Computed values

formula  symmetry  theory  result
SrS  R3m  PBEsol  unit-cell volume (hexagonal axes) 322.3 Å³; number of atoms in the cell 12
ScCu2N2I  #187  PET-MAD-S 1.6 (machine-learned potential)  unit-cell volume (Z = 1) 86.51 Å³
CaHgAs  #189  PET-MAD-S 1.6 (machine-learned potential)  unit-cell volume 215.6 Å³; number of formula units Z 3
LiBiIn4S8  #160  r²SCAN  unit-cell volume (hexagonal axes) 992.0 Å³; number of atoms in the cell 42
InB2N3  Fmm2  rev-vdW-DF2  unit-cell volume 294.4 Å³; number of atoms in the cell 24
CaVSi  #129  PBEsol  unit-cell volume (Z = 2) 118.8 Å³
RbInBr3  R-3  r²SCAN+rVV10  unit-cell volume (hexagonal axes) 1069 Å³; number of formula units Z 6; volume per atom 35.62 Å³
GeSi  #151  r²SCAN+rVV10  unit-cell volume 137.6 Å³; number of formula units Z 3; volume per atom 22.93 Å³